* Fe2Ni9Pb in P4/mmm: r2SCAN magnetization M 0.95 μ_B/atom
* AmLa2 in R-3m: r2SCAN magnetization M 2.51 μ_B/atom
* Pd8Fe2Si in C2/m: r2SCAN magnetization M 0.75 μ_B/atom
* V2KCsCl8 in R-3: r²SCAN+U+rVV10 magnetization M 0.33 μ_B/atom
* Ir5W4V in P4/mmm: r2SCAN magnetization M 0.00 μ_B/atom
* Fe5CrP6O24 in C2/m: r²SCAN+U magnetization M 0.06 μ_B/atom
* CrTl2LiBr6 in P2_1/c: r²SCAN+U+rVV10 magnetization M 0.00 μ_B/atom
* NbO4SeF in P2_1/m: r²SCAN+rVV10 magnetization M 0.00 μ_B/atom
* TiOBr (titanium(III) oxybromide) in Pmmn: r²SCAN+rVV10 (remark: in its own antiferromagnetic order) magnetization M 0.00 μ_B/atom
* Bi2Ga2Cr in Ibam: r2SCAN magnetization M 0.42 μ_B/atom
* Tc3FeO12 in R3c: r2SCAN magnetization M 0.00 μ_B/atom
* Gd2Ni2Al in Immm: r2SCAN magnetization M 0.00 μ_B/atom